DFT results

| Formula | Symmetry | Method | R2SCAN gap with the coupling [eV] |
|---|---|---|---|
| monoclinic Ag<sub>3</sub>NbCl<sub>2</sub>F<sub>6</sub> | C2/m | r²SCAN + SOC | 2.35 |
| monoclinic Li<sub>2</sub>NbO<sub>2</sub>N | C2/c | r²SCAN + SOC | 1.59 |
| orthorhombic BaSr<sub>2</sub>SnSe<sub>4</sub> | Imma | r²SCAN + SOC | 2.12 |
| K2Mg(SO4)2·6H2O | P21/c | r²SCAN + SOC | 5.93 |
| monoclinic PbCPH<sub>6</sub>Br<sub>3</sub> | Pm | r²SCAN + SOC | 1.01 |
| tetragonal Cs<sub>2</sub>SrV<sub>4</sub>O<sub>12</sub> | P4/mmm | r²SCAN + SOC | 3.03 |
| orthorhombic Cs<sub>4</sub>Zn<sub>2</sub>PbSn | Amm2 | r²SCAN + SOC | 0.86 |
| triclinic C<sub>10</sub>H<sub>4</sub>N<sub>2</sub>S<sub>6</sub> | P-1 | r²SCAN + SOC | 0.46 |
| Na4Cd3Se5 | Pnma | r²SCAN + SOC | 1.55 |
| Na2Pd(NO2)4 | Pna21 | r²SCAN + SOC | 2.24 |
| orthorhombic CaY<sub>2</sub>Se<sub>4</sub> | Imma | r²SCAN + SOC | 1.33 |
| monoclinic C<sub>4</sub>H<sub>11</sub>NO<sub>3</sub>S | P2<sub>1</sub>/c | r²SCAN + SOC | 6.35 |